Computed values

formula	symmetry	functional	result
C12H12N4	C2/c, No. 15	r2SCAN+rVV10	volume of the unit cell (Z = 4) 985.6 Å³
CsPbIBr2	P4/mmm	r2SCAN+D3(BJ)	volume of the unit cell 220.8 Å³; number of atoms in the cell 5
KAg2SbS3	P-1, No. 2	AM05	volume of the unit cell 690.2 Å³; number of formula units Z 4
rutile-type zirconium oxide	P4_2/mnm, No. 136	r²SCAN	volume of the unit cell 77.31 Å³; number of formula units Z 2
Fr2K2OBrCl	I4mm, No. 107	rSCAN	volume of the unit cell (Z = 2) 498.0 Å³
Ca2HfO4	Pbam, No. 55	r²SCAN	volume of the unit cell 183.4 Å³; number of atoms in the cell 14; volume per atom 13.10 Å³
Cu2S	Pn-3m	PET-OMAD-S (machine-learned potential)	volume of the unit cell (6 atoms) 115.7 Å³
CaCuO2	P2_1/m, No. 11	GGA-PBEsol	volume of the unit cell (Z = 2) 98.24 Å³
CuCd2GaTe4	I-42m, No. 121	r²SCAN	volume of the unit cell 497.0 Å³; number of atoms in the cell 16
K2ScTlI6	R3, No. 146	PET-MAD-S 1.6+D3(BJ) (machine-learned potential)	volume of the unit cell (hexagonal axes, 60 atoms) 2590 Å³
MgZnSSe	P3m1	GGA-PBE	volume of the unit cell 191.1 Å³; number of formula units Z 2
O3-lithium chromium oxide	-	r2SCAN+U	volume of the unit cell (hexagonal axes) 104.8 Å³; number of formula units Z 3; volume per atom 8.730 Å³